First-principles data

| formula | space group | theory | result |
|---|---|---|---|
| AlPt$_{3}$Y$_{3}$ | Cmcm, orthorhombic | r2SCAN | energy above the convex hull 61 meV/atom; cohesive energy E$_{c}$ 5.96 eV per atom; DOS at the Fermi level 0.50 per eV per atom; bare electronic specific heat coefficient γ 8.26 mJ/(mol K²); crystallographic density D$_{x}$ 9.71 g/cm^3; E$_{form}$ (SOC) -1.228 eV per atom |
| Hf5AlSn2 | I4/mcm | r2SCAN | energy above the convex hull 0.0 meV/atom; cohesive energy E$_{c}$ 5.69 eV per atom; DOS at the Fermi level 0.83 per eV per atom; bare electronic specific heat coefficient γ 15.60 mJ/(mol K²); crystallographic density D$_{x}$ 11.44 g/cm^3; E$_{form}$ (SOC) -0.449 eV per atom |
| Ga$_{2}$ZnNi | Cmcm, orthorhombic | r2SCAN | energy above the convex hull 90 meV/atom; cohesive energy E$_{c}$ 3.14 eV per atom; DOS at the Fermi level 0.24 per eV per atom; bare electronic specific heat coefficient γ 2.28 mJ/(mol K²); crystallographic density D$_{x}$ 7.81 g/cm^3 |
| GaLaSi$_{2}$ | P$\bar{3}$m1, trigonal | r2SCAN | energy above the convex hull 94 meV/atom; cohesive energy E$_{c}$ 4.54 eV per atom; DOS at the Fermi level 0.38 per eV per atom; bare electronic specific heat coefficient γ 3.60 mJ/(mol K²); crystallographic density D$_{x}$ 5.08 g/cm^3 |
| V2B3 | Cmcm | r2SCAN | energy above the convex hull 0.0 meV/atom; cohesive energy E$_{c}$ 6.43 eV per atom; DOS at the Fermi level 0.39 per eV per atom; bare electronic specific heat coefficient γ 4.55 mJ/(mol K²); crystallographic density D$_{x}$ 5.42 g/cm^3 |
| Ir$_{9}$NbZr$_{2}$ | P4/mmm, tetragonal | r2SCAN | energy above the convex hull 0.0 meV/atom; cohesive energy E$_{c}$ 7.60 eV per atom; DOS at the Fermi level 0.50 per eV per atom; bare electronic specific heat coefficient γ 14.0 mJ/(mol K²); crystallographic density D$_{x}$ 18.2 g/cm^3; E$_{form}$ (SOC) -0.760 eV per atom |
| Sn$_{2}$Sc$_{6}$C | Fm$\bar{3}$m, cubic | r2SCAN | energy above the convex hull 39 meV/atom; cohesive energy E$_{c}$ 4.94 eV per atom; DOS at the Fermi level 0.89 per eV per atom; bare electronic specific heat coefficient γ 18.90 mJ/(mol K²); crystallographic density D$_{x}$ 4.64 g/cm^3; E$_{form}$ (SOC) -0.687 eV per atom |
| RhYCa$_{2}$O$_{6}$ | P2$_{1}$/c, monoclinic | r2SCAN | energy above the convex hull 52 meV/atom; cohesive energy E$_{c}$ 5.62 eV per atom; DOS at the Fermi level 0.38 per eV per atom; bare electronic specific heat coefficient γ 8.9 mJ/(mol K²); crystallographic density D$_{x}$ 4.82 g/cm^3 |
| GaPt$_{9}$Ti$_{2}$ | P4/mmm, tetragonal | r2SCAN | energy above the convex hull 0.0 meV/atom; cohesive energy E$_{c}$ 6.08 eV per atom; DOS at the Fermi level 0.36 per eV per atom; bare electronic specific heat coefficient γ 10.2 mJ/(mol K²); crystallographic density D$_{x}$ 17.7 g/cm^3; E$_{form}$ (SOC) -0.774 eV per atom |
| SnIrNiMg | I$\bar{4}$m2, tetragonal | r2SCAN | energy above the convex hull 51 meV/atom; cohesive energy E$_{c}$ 4.48 eV per atom; DOS at the Fermi level 0.34 per eV per atom; bare electronic specific heat coefficient γ 3.20 mJ/(mol K²); crystallographic density D$_{x}$ 10.78 g/cm^3; E$_{form}$ (SOC) -0.280 eV per atom |
| H$_{2}$ICl$_{2}$ | C2/c, monoclinic | r²SCAN+rVV10 | energy above the convex hull 43 meV/atom; cohesive energy E$_{c}$ 2.21 eV per atom; DOS at the Fermi level 0.07 per eV per atom; bare electronic specific heat coefficient γ 0.85 mJ/(mol K²); crystallographic density D$_{x}$ 2.55 g/cm^3; E$_{form}$ (SOC) -0.463 eV per atom |
| La2Ir3AgAs4 | P-4m2 | r2SCAN | energy above the convex hull 78 meV/atom; cohesive energy E$_{c}$ 5.18 eV per atom; DOS at the Fermi level 0.46 per eV per atom; bare electronic specific heat coefficient γ 10.8 mJ/(mol K²); crystallographic density D$_{x}$ 10.82 g/cm^3; E$_{form}$ (SOC) -0.815 eV per atom |
| FeMoTi$_{2}$ | P4/mmm, tetragonal | r2SCAN | energy above the convex hull 85 meV/atom; cohesive energy E$_{c}$ 5.00 eV per atom; DOS at the Fermi level 1.06 per eV per atom; bare electronic specific heat coefficient γ 9.96 mJ/(mol K²); crystallographic density D$_{x}$ 6.98 g/cm^3 |
| In$_{2}$PtPd$_{3}$Y$_{2}$ | P3m1, trigonal | r2SCAN | energy above the convex hull 4 meV/atom; cohesive energy E$_{c}$ 4.81 eV per atom; DOS at the Fermi level 0.58 per eV per atom; bare electronic specific heat coefficient γ 10.88 mJ/(mol K²); crystallographic density D$_{x}$ 9.47 g/cm^3; E$_{form}$ (SOC) -0.927 eV per atom |
| Y6Zn2Ga | Immm | r2SCAN | energy above the convex hull 51 meV/atom; cohesive energy E$_{c}$ 3.70 eV per atom; DOS at the Fermi level 0.77 per eV per atom; bare electronic specific heat coefficient γ 16.38 mJ/(mol K²); crystallographic density D$_{x}$ 5.08 g/cm^3 |
| FeBaF$_{6}$ | R$\bar{3}$m, rhombohedral | r²SCAN+U | energy above the convex hull 15 meV/atom; DOS at the Fermi level 0.52 per eV per atom; bare electronic specific heat coefficient γ 9.76 mJ/(mol K²); crystallographic density D$_{x}$ 4.57 g/cm^3 |